DFT results

r2SCAN + spin-orbit coupling predicts that conduction electrons in orthorhombic BiTaO<sub>4</sub> has a (PF/τ)_max (300 K) of 7.8 ×10¹⁰ W/(m K² s), a (PF/τ)_max (600 K) of 17 ×10¹⁰ W/(m K² s) and a (PF/τ)_max (900 K) of 22 ×10¹⁰ W/(m K² s).
r2SCAN gives hexagonal TiAs in P6<sub>3</sub>/mmc, hexagonal a modulus of elasticity in shear of 80 GPa and a modulus of elasticity of 197 GPa.